Simulation summary

CuGeON (Pmc2_1, #26) | HSE06 | unit cell volume (Z = 2): 107.8 Å³
fcc La | r2SCAN | cell volume V (4 atoms): 147.8 Å³
Ir2NiCu2Al5 (Cm) | r2SCAN | volume of the conventional unit cell: 284.8 Å³ | number of atoms in the cell: 20
SrEuZrTiO6 (F-43m, #216) | r2SCAN | cell volume (40 atoms): 520.0 Å³
SrCaPtAs (P4/nmm, #129) | PBE | conventional cell volume (Z = 2): 195.0 Å³
Cr8B3C (P422, #89) | r²SCAN-L | volume of the conventional unit cell: 109.6 Å³ | number of formula units Z: 1
Sc4Mn5RuSn2 (C2/m) | HSE06 | cell volume (24 atoms): 454.7 Å³
Cu5Au5Al2 (C2/m, #12) | r2SCAN | cell volume V (Z = 2): 348.2 Å³
KCeGeSe4 (P21) | r2SCAN | cell volume V: 423.2 Å³ | number of atoms in the cell: 14
HgNiP2O7 (C2/c, #15) | PBE+U | volume of the conventional unit cell (Z = 4): 617.8 Å³ | volume per atom: 14.04 Å³
KSmSe2 (R-3m, #166) | r2SCAN | unit cell volume (hexagonal axes, Z = 3): 369.1 Å³
Cu5AuGa2Al4O12 (P2/m, #10) | HSEsol | unit-cell volume: 245.3 Å³ | number of atoms in the cell: 24 | volume per atom: 10.22 Å³
ordered PbTe0.5S0.5 (Fmmm, #69) | PBEsol | unit cell volume (32 atoms): 883.5 Å³ | volume per atom: 27.61 Å³
Ca5Ag (P4/mmm, #123) | PBEsol | cell volume V (6 atoms): 208.5 Å³
chalcostibite CuSbS2 (Pnma, #62) | PBEsol | cell volume: 319.9 Å³ | number of formula units Z: 4
tetragonal Ni3P | RPBE | unit-cell volume: 360.0 Å³ | number of atoms in the cell: 32 | volume per atom: 11.25 Å³
Ag4SnSb (P4mm, #99) | MACE-MPA-0 (machine-learned potential) | volume of the conventional unit cell: 129.0 Å³ | number of formula units Z: 1
AcSCl (Pnma, #62) | r²SCAN+rVV10 | unit cell volume: 323.3 Å³ | number of atoms in the cell: 12
Be4ZrN4 (Pnma, #62) | r2SCAN | unit cell volume: 312.1 Å³ | number of atoms in the cell: 36 | volume per atom: 8.670 Å³
Sc4Al3Ru (Im-3m, #229) | r2SCAN | unit cell volume (Z = 2): 294.8 Å³
SrMg5As4 (P-3m1, #164) | LDA | cell volume V: 220.2 Å³ | number of atoms in the cell: 10 | volume per atom: 22.02 Å³
MgY2HfO6 (R3, #146) | PBEsol | unit cell volume (hexagonal axes): 377.1 Å³ | number of atoms in the cell: 30 | volume per atom: 12.57 Å³
α-quartz GeO2 (P3_121, #152) | PBE | unit-cell volume: 127.5 Å³ | number of atoms in the cell: 9
C15 ScAl2 | r²SCAN+D4 | unit cell volume: 427.4 Å³ | number of atoms in the cell: 24
KPbBiF6 (P-6, #174) | PBE | conventional cell volume: 141.8 Å³ | number of atoms in the cell: 9
ordered GeSe0.75Te0.25 (Pm, #6) | rev-vdW-DF2 | conventional cell volume (8 atoms): 197.8 Å³ | volume per atom: 24.72 Å³
BaGe3Te4 (Pm) | r²SCAN-L | unit cell volume: 261.0 Å³ | number of atoms in the cell: 8
rhombohedral perovskite KNbO3 | PBEsol | cell volume V (hexagonal axes, 15 atoms): 192.1 Å³
hexagonal La2O3 (P-3m1) | HSE06+D3 | volume of the unit cell (5 atoms): 78.95 Å³
Ca9Hg11O20 (P-1, #2) | r²SCAN0 | cell volume V (Z = 1): 723.2 Å³
La2Co5Zn5 (Pmmm, #47) | r2SCAN | unit-cell volume (Z = 1): 193.2 Å³
L10 PdAu | PBEsol | unit cell volume (2 atoms): 31.75 Å³